Calculated properties

formula; space group; system; functional; result
Ag₄Se₄Si; Cm, no. 8; -; DFT (r2SCAN); "energy above hull 76 meV/atom; cohesive energy 3.14 eV/atom; density 6.27 g/cm³"
InRh₅V₄; P4/mmm, no. 123; -; DFT (r2SCAN); bulk modulus 214 GPa
InLiMgMo₃O₁₂; P-1, no. 2; (0 1 0) face, O-terminated, with 2 O and Mo beneath; DFT (r2SCAN); surface energy 0.8 J/m²
ordered Rb₀.₅Na₀.₅TaO₃; Fm-3m, no. 225; -; DFT (r2SCAN); electronic permittivity by r2SCAN 4.90
MnCoAs; F-43m; -; r2SCAN, quasi-harmonic to first order; "mean linear thermal expansion at 300 K by r2SCAN 12.5 10⁻⁶/K; mean linear thermal expansion from 300 to 1000 K by r2SCAN 13.4 10⁻⁶/K; mean Grüneisen parameter at 300 K by r2SCAN 1.62; thermal pressure coefficient at 300 K by r2SCAN 4.43 MPa/K"
LaSc2Al3; P4/mmm; -; DFT (r2SCAN); formation energy -0.4 eV per atom
CuNiSb; F-43m; -; DFT (r2SCAN); "electron-phonon coupling constant λ 0.346; electrons' mean free path at 300 K 10.70 nm"
AcAgMo₂O₈; P-3m1, no. 164; -; r2SCAN with spin–orbit coupling; "valence spin splitting 0.00 meV; valence spin splitting coefficient α 0.00 eV Å; conduction spin splitting 0.00 meV; conduction spin splitting coefficient α 0.00 eV Å"
AgGa₂Se₄; I-4, no. 82; -; r2SCAN+rVV10; volume 25 Å³ per atom
BiMn₂O₁₂Sr₃Ti₂; Cc, no. 9; (0 0 1) face; DFT (r2SCAN); surface energy 1.0 J/m²
Pb₂Pt₃Se₂; Cmcm, no. 63; -; DFT (r2SCAN); volume 23 Å³ per atom
Bi₄LiNb₃O₁₄; C2/c, no. 15; +4.5% [001]/[010] shear strain; PET-MAD-S 1.6 (machine-learned potential); "energy relative to the unstrained cell 4.426 meV/atom; shear stress 2.304 GPa"